Dy2O3(110) (Ia-3) deposited on GeTe(11-20) (R3m) / r2SCAN+rVV10 with HSE06 band edges (remark: 4f levels left out) / Ev(Dy2O3) - Ev(GeTe) -3.09 eV / Ec(Dy2O3) - Ec(GeTe) 1.70 eV
IrPd2Te6 (space group P-31m, #162) / r2SCAN+rVV10 / interband ε2 at 3 eV 11 / interband ε2 at 5 eV 4.5
NiBaSi2 (space group R3m, #160) / DFT (PBEsol) / heat of formation -0.52 eV/atom
Rh2SbTe2 (space group P6_3/mmc, #194) / r2SCAN+rVV10 / principal EFG component Vzz at the Rh site -1.95 ×10²¹ V/m² / asymmetry parameter η of the Rh EFG tensor 0.00 / principal EFG component Vzz at the Sb site 16.6 ×10²¹ V/m² / asymmetry parameter η of the Sb EFG tensor 0.00 / magnitude of e²qQ/h at the Sb site 218 MHz / highest Sb NQR frequency 65.3 MHz
Fm-3m KBr(110) on R-3m RbLaO2(10-14) / r2SCAN+rVV10 / separation work 0.323 J m⁻² / minimum interfacial distance 2.79 Å / dipole-induced potential shift at the interface 0.643 eV
(001)-oriented Bi3AsTe3 surface (space group P2_1/m, #11) / r2SCAN+D4 / surface ionization potential 5.28 eV
stannite GaZn2CuSe4 (space group I-42m, #121), 600 K / DFT (r2SCAN) / median free path ℓ of the phonons that carry heat 64 nm / median group velocity of heat-carrying phonons 2.3 km s⁻¹ / median phonon scattering time for heat-carrying modes 26 ps
Al5RhSc6 (space group Cmmm, #65) / DFT (r2SCAN) / energy width ΔE of the hyperbolic window 0.00 eV / average interband ε₂ between 800 and 2500 nm 36